Calculated properties

Hf3O3N2 [Cmc21], electrons by HSE06 + SOC => peak thermoelectric power factor per relaxation time at 300 K 18 ×10¹⁰ W/(m K² s), peak thermoelectric power factor per relaxation time at 600 K 41 ×10¹⁰ W/(m K² s), peak thermoelectric power factor per relaxation time at 900 K 58 ×10¹⁰ W/(m K² s)